When AlBPSb (P3m1) is calculated with DFT-LDA, the m$_e$* is 0.26 mₑ.
We ran mBJ on β-cristobalite silica (I-42d) (under 8 GPa pressure) and found that its m$_e$* is 0.57 mₑ. When SiO2 (amorphous) is measured, the electron mass is 0.5 m_e (film, tunnelling effective mass, thermally grown thin oxide, Fowler-Nordheim tunnelling).